{"formula": "SrCa3", "sg": "#221", "xc": "PET-OMAD-S (machine-learned potential)", "formation energy per atom [eV/atom]": 0.01}
{"formula": "Ru2B3", "sg": "#194", "xc": "DFT-r2SCAN", "formation energy per atom [eV/atom]": -0.36}